## Li13Pd3 (space group P4/m)
r²SCAN results
formation energy per atom: -0.20 eV/atom